First-principles data

When Cd2TeSe (I-42d) (elements: metals) is calculated with HSE06, the E_form of the lowest-energy stoichiometric antisite pair is 3.99 eV.

We ran r2SCAN on ordered MgTe0.6Se0.4 (No. 119) (elements: metals) (remark: another defect is cheaper) and found that its E_form of the lowest-energy stoichiometric antisite pair is 7.06 eV.

We ran HSE06 on Ag2CdSiSeS3 (No. 7) (elements: metals) and found that its E_form of the lowest-energy stoichiometric antisite pair is 0.22 eV.

We ran r2SCAN on ordered ZrGe0.5Si1.5 (No. 59) (elements: metals) and found that its E_form of the lowest-energy stoichiometric antisite pair is -0.07 eV.

When MoPt3 (No. 12) (elements: metals) is calculated with r2SCAN, the E_form of the lowest-energy stoichiometric antisite pair is 0.23 eV.

We ran r2SCAN on L12 FePd3 and found that its E_form of the lowest-energy stoichiometric antisite pair is 0.27 eV.

We ran r2SCAN+rVV10 on RbAuPo (P63/mmc) (elements: metals) (remark: another defect is cheaper) and found that its E_form of the lowest-energy stoichiometric antisite pair is 2.48 eV.

When Ag2MgSnTe4 (No. 82) (elements: metals) is calculated with r2SCAN, the E_form of the lowest-energy stoichiometric antisite pair is 0.19 eV.